Within PET-OMAD-S (machine-learned potential), monoclinic Pd3Sn4 (No. 12) is found to have a conventional cell volume (Z = 2) of 290.1 Å³.